[MS1] AgMg2GaO4 in #121: unit cell volume (Z = 2) = 203.8 Å³
[r²SCAN] Ca6SiGeO2 in #225: unit cell volume (40 atoms) = 836.5 Å³